Computed values

compound	theory	remark	result
R-3m Ba2PCl(10-14) on P4/nmm BaHfN2(001)	r2SCAN+rVV10 with HSE06 band edges	-	valence-band edge of Ba2PCl above that of BaHfN2 -0.324 eV; conduction-band edge of Ba2PCl above that of BaHfN2 -0.651 eV
Ia-3 Dy2O3(110) on F-43m GaP(110)	r2SCAN+rVV10 with HSE06 band edges	4f levels left out	valence-band edge of Dy2O3 above that of GaP -2.81 eV; conduction-band edge of Dy2O3 above that of GaP 0.467 eV
Pa-3 MgTe2(110) on P21/c As2S3(010)	r2SCAN+rVV10 with HSE06 band edges	-	valence-band edge of MgTe2 above that of As2S3 1.00 eV; conduction-band edge of MgTe2 above that of As2S3 0.04 eV
P-3m1 Sm2O2S(01-11) on Pnma MoO3(100)	r2SCAN+rVV10 with HSE06 band edges	4f levels left out	valence-band edge of Sm2O2S above that of MoO3 2.82 eV; conduction-band edge of Sm2O2S above that of MoO3 3.55 eV
BaO(100) [Fm-3m]/KDyS2(10-11) [R-3m] interface	r2SCAN+rVV10 with HSE06 band edges	4f levels left out	valence-band edge of BaO above that of KDyS2 1.56 eV; conduction-band edge of BaO above that of KDyS2 1.62 eV
BaO(100) [Fm-3m]/Th3N4(0001) [R-3m] interface	r2SCAN+rVV10 with HSE06 band edges	-	valence-band edge of BaO above that of Th3N4 -1.40 eV; conduction-band edge of BaO above that of Th3N4 -0.41 eV
SiO2(001) [P4_32_12]/SnO2(110) [P4_2/mnm] interface	r2SCAN+rVV10 with HSE06 band edges	-	valence-band edge of SiO2 above that of SnO2 -0.622 eV; conduction-band edge of SiO2 above that of SnO2 4.12 eV
I4/mmm Ba2ZrO4(001) on P42/mnm SnO2(110)	r2SCAN+rVV10 with HSE06 band edges	-	valence-band edge of Ba2ZrO4 above that of SnO2 1.87 eV; conduction-band edge of Ba2ZrO4 above that of SnO2 3.62 eV
ZnSiAs2(101) [I-42d]/ZnSnP2(101) [I-42d] interface, lattice match 2	r2SCAN+rVV10	not checked against measurements	valence-band edge of ZnSiAs2 above that of ZnSnP2 0.16 eV; conduction-band edge of ZnSiAs2 above that of ZnSnP2 0.20 eV
ZnSnSb2(110) [I-42d]/CdSnAs2(110) [I-42d] interface	r2SCAN+rVV10 with HSE06 band edges	not checked against measurements	valence-band edge of ZnSnSb2 above that of CdSnAs2 0.50 eV; conduction-band edge of ZnSnSb2 above that of CdSnAs2 0.67 eV
HfS3(001) [P2_1/m]/Cu2CdGeTe4(110) [I-42m] interface, lattice match 2	r2SCAN+rVV10 with HSE06 band edges	-	valence-band edge of HfS3 above that of Cu2CdGeTe4 -1.43 eV; conduction-band edge of HfS3 above that of Cu2CdGeTe4 -0.0142 eV
AlSb(110) [F-43m]/CdAs2(110) [I4_122] interface	r2SCAN+rVV10 with HSE06 band edges	-	valence-band edge of AlSb above that of CdAs2 -0.34 eV; conduction-band edge of AlSb above that of CdAs2 0.31 eV